When C13H17N3OS in P-1 is calculated with r2SCAN+rVV10, the Bader partial charge averaged over C sites is 0.29 e, the Bader partial charge averaged over H sites is 0.04 e, the Bader partial charge averaged over O sites is -1.12 e, the Bader partial charge averaged over N sites is -1.21 e and the Bader partial charge averaged over S sites is 0.18 e.

We ran r2SCAN+rVV10 on C7H7LiO4 in P21/c and found that its Bader partial charge averaged over Li sites is 0.90 e, its Bader partial charge averaged over H sites is 0.30 e, its Bader partial charge averaged over C sites is 0.30 e and its Bader partial charge averaged over O sites is -1.29 e.

We ran r2SCAN on intermetallic CaIrGaAl in Cmc21 and found that its Bader partial charge averaged over Ca sites is 1.39 e, its Bader partial charge averaged over Ir sites is -2.84 e, its Bader partial charge averaged over Ga sites is -0.02 e and its Bader partial charge averaged over Al sites is 1.47 e.

We ran r2SCAN+U on NaCrF6 (sodium chromium fluoride) in Pnma and found that its Bader partial charge averaged over Na sites is 0.92 e, its Bader partial charge averaged over Cr sites is 2.50 e and its Bader partial charge averaged over F sites is -0.57 e.

When PtRhSe4 (platinum rhodium selenide) in C2/m is calculated with r2SCAN+rVV10, the Bader partial charge averaged over Pt sites is 0.14 e, the Bader partial charge averaged over Rh sites is 0.31 e and the Bader partial charge averaged over Se sites is -0.11 e.

We ran r2SCAN on Eu2Mo3O10(SeO3)2·H2O in P21/m and found that its Bader partial charge averaged over Eu sites is 2.23 e, its Bader partial charge averaged over Mo sites is 2.83 e, its Bader partial charge averaged over H sites is 0.63 e, its Bader partial charge averaged over Se sites is 2.14 e and its Bader partial charge averaged over O sites is -1.09 e.

We ran r2SCAN on Hf4CuN2 (hafnium copper nitride) in Cmcm and found that its Bader partial charge averaged over Hf sites is 1.47 e, its Bader partial charge averaged over Cu sites is -1.87 e and its Bader partial charge averaged over N sites is -2.01 e.

When Cu2CoCl5 (copper cobalt chloride) in Cm is calculated with r2SCAN+U+rVV10, the Bader partial charge averaged over Cu sites is 0.87 e, the Bader partial charge averaged over Co sites is 1.23 e and the Bader partial charge averaged over Cl sites is -0.59 e.